Calculated properties

Ca16Zr15GeO48 (P-1, #2) by r2SCAN0 => unit cell volume (80 atoms) 1006 Å³, volume per atom 12.57 Å³
TiAu2 (P4/nmm) by DFT (r2SCAN) => unit cell volume (6 atoms) 102.9 Å³
Pt2Cu7 (P-31m, #162) by DFT (PBEsol) => unit cell volume 111.2 Å³, number of atoms in the cell 9
Be4IrIn (F-43m, #216) by DFT (r2SCAN) => unit cell volume 256.6 Å³, number of atoms in the cell 24
LuGa2 (P6/mmm, #191) by DFT (PBEsol) => unit cell volume (Z = 1) 55.06 Å³, volume per atom 18.35 Å³
Rb2CuInCl6 (Fm-3m, #225) by HSEsol => unit cell volume 1007 Å³, number of atoms in the cell 40
TaNbO5 (P21/m, #11) by DFT (PBE) => unit cell volume 199.1 Å³, number of atoms in the cell 14
AgCuRh2O4 (R-3m, #166) by r2SCAN+U => unit cell volume (hexagonal axes, 24 atoms) 293.8 Å³